Simulation summary

ilmenite-type MgSiO<sub>3</sub>, uniaxial strain ε = +1.5% along [0001] / r²SCAN / lattice constant a: 4.722 Å / lattice constant c: 13.74 Å / density: 3.771 g/cm³ / mean distance to the nearest neighbour: 1.814 Å / shortest distance from Si to its first shell of neighbours: 1.767 Å / longest distance from Si to its first shell of neighbours: 1.829 Å [experimental value: unstrained MgSiO3 (akimotoite (ilmenite type), R-3): a = 4.746, c = 13.511 Å (298 K, X-ray diffraction); unstrained MgSiO3 (ilmenite structure, R-3): density = 3.795 g/cm³ (298 K)]
AuRuTe4 (space group P2/m), (100) surface, ending in Te over Te and AuRu / r²SCAN+rVV10 / work function: 5.2 eV
calcium tantalum fluoride CaTaF<sub>7</sub> (space group #11) / r²SCAN / electron mass (at 4° from the normal to the ab plane): 8.2 m_e / electron mass (at 4° from a): 21 m_e / electron mass (along b): 23 m_e
B2 TbMg (100) on a cubic ZnSe (100) substrate / r²SCAN+rVV10 (remark: this method failed a lab check: work of separation) / work of separation: 2.76 J/m²
cesium manganese bromide Cs<sub>3</sub>MnBr<sub>7</sub> (space group #127) / r²SCAN+U+rVV10 shifted to the HSE06 gap / calculated onset above band gap: 0.10 eV / onset of direct absorption at 10 per μm: 1.42 eV / direct absorption at 589 nm: 25 per μm / efficiency of an ideal solar cell 0.5 μm thick by direct absorption: 28.9 %
sarcopside Fe<sub>3</sub>P<sub>2</sub>O<sub>8</sub> (space group #14), at 600 kelvin / r²SCAN+U / lattice thermal conductivity: 2.5 W/(m K) / isotopically pure lattice thermal conductivity: 2.5 W/(m K) / lattice thermal conductivity in 100 nm grains: 2.1 W/(m K) / lattice thermal diffusivity: 0.79 mm²/s / isochoric heat capacity: 3.12 MJ/(m³ K) / heat capacity weighted anharmonic linewidth percent of frequency: 4.9
thorium molybdenum nitride Th<sub>3</sub>MoN<sub>6</sub> (space group #36) / HSE / calculated least direct gap: 3.27 eV / calculated band gap with spin-orbit coupling: 3.04 eV / calculated least direct gap with spin-orbit coupling: 3.23 eV
Pb4Zr3TiO12 (space group Pm), (010) surface, ending in half a plane of O over PbTiO, from the bulk band edges / r²SCAN / surface electron affinity: 3.2 eV
TaMnIrZn (space group I-4m2) / r²SCAN / resistivity times mean free path along worst axis: 329 ×10⁻¹⁶ Ω m²
α-Ti<sub>4</sub>Bi<sub>2</sub>O<sub>11</sub>, oxygen vacancy, Wyckoff position 8f (0.18, 0.26, 0.72), at the chemical potential limit most favorable to the defect / r²SCAN with HSE06 band edges (remark: further charges may be stable) / formation energy with Fermi level at valence band top (charge +2): -3.85 eV / formation energy with Fermi level at valence band top (charge +1): -0.81 eV / formation energy with Fermi level at valence band top (charge 0): 1.51 eV
lanthanum silver telluride LaAgTe<sub>2</sub> (space group #113) / r²SCAN+rVV10 / distance to the next valence band: 0.19 eV
nickel platinum silicide NiPtSi<sub>2</sub> (space group #26) / r²SCAN / magnetic moment: 0.0 μB/atom